First-principles data

ordered LaIn$_{0.5}$Ga$_{0.5}$O$_3$ (P2$_1$/c) by r²SCAN → hydrostatic pressure coefficient of the energy gap 58.4 meV/GPa, calculated slope of E$_g$ versus the natural logarithm of volume -9.84 eV, calculated a$_V$ (lowest direct gap) -8.80 eV, bulk modulus B 168 GPa
SrLa$_2$P$_2$N$_6$ (P$\bar{1}$) by r²SCAN → E_above_hull 111 meV atom⁻¹, atomization energy per atom 5.29 eV/atom, ρ$_{calc}$ 5.01 g cm⁻³
La2YBiTe2 (Imm2), -1.2% uniaxial strain along [001] by GGA-PBEsol → DOS within ~0.2 eV of E$_F$ 0.549 states/eV per atom, strain energy E$_s$ 0.725 meV atom⁻¹, uniaxial normal stress (compression negative) -0.591 GPa
(11$\bar{2}$0)-oriented SrMg$_2$Pt surface (R3m), 6.9 Å thick by optB88-vdW (remark: doubtful: it includes the strain energy of another functional's geometry) → surface formation energy 0.75 J/m2
CsTl2Br4 (Cmcm) by r2SCAN+rVV10 → 450 nm reflectance 8 %, 550 nm reflectance 16 %, 633 nm reflectance 17 %, 650 nm reflectance 16 %
C8H7KO2S (P21/c) by r2SCAN+rVV10 → in-plane electron mass 22 m₀, n-type DOS effective mass 14 m₀, 300 K effective density of conduction-band states N$_C$ 1.2e+21 per cm³, splitting between the lowest and second-lowest conduction bands 0.00 eV, hole effective mass m$_h$* 14 m₀, in-plane hole effective mass m*$_h$,∥ 11 m₀
CsNaCoCl4 (P21/m) by r2SCAN+U+rVV10 → avg. spin mag. moment per Co (own + induced) 3 Bohr magnetons
cubic Y2O3 (Ia-3), Na on Y's site, site 8a at 0 0 0 by r2SCAN with HSE06 band edges (remark: further charges may be stable) → ε(2-/-) − E$_v$ 1.52 eV, E$_c$ − ε(2-/-) 4.13 eV